rhombohedral SrEuAsBr [R3m] by HSE06 -> calculated band gap 1.3 eV
rhombohedral Na₂InBiCl₆ [R3] by LDA -> hole mass (harmonic mean over directions) 2.422 m_e
orthorhombic Cs₂P₃ [Fmmm], (111) surface by r²SCAN+rVV10 -> surface energy 0.2 J/m²
MgZrAuZn [F-43m], 197Au Mössbauer spectrum by r2SCAN -> quadrupole splitting (Au) 0.00 mm/s
monoclinic AlNbO₄ (aluminum niobate) [P2₁/c] by r2SCAN -> volume 10 Å³ per atom
Pb3CdSe4 [Amm2] by rev-vdW-DF2 -> energy of formation -0.5 eV per atom
rhombohedral Sr₆ScAl(BO₃)₆ [R3̄], temp. 600 K by r2SCAN -> cubic forces at classical thermal displacements percent of harmonic 18, four phonon percent of heat carrying phonons scattering 11, tunnelling percent of conductivity 33
orthorhombic MnFe₂Ge₃ [Cmmm] by PBEsol -> bulk modulus 164 GPa